Computed values

Formula  Space group  Functional  Result
Ba2Zn3CdO6  C2  AM05  volume of the unit cell (24 atoms) 335.0 Å³; volume per atom 13.96 Å³
Sc6S5  C2/m  SCAN+rVV10  volume of the unit cell (Z = 2) 408.3 Å³; volume per atom 18.56 Å³